r2SCAN+rVV10 gives Ge4S5 (P-3m1) a magnetic moment of 0.00 μB per formula unit. r2SCAN meta-GGA gives LaLuO3 (R3c) a net moment of 0.00 μB/formula unit.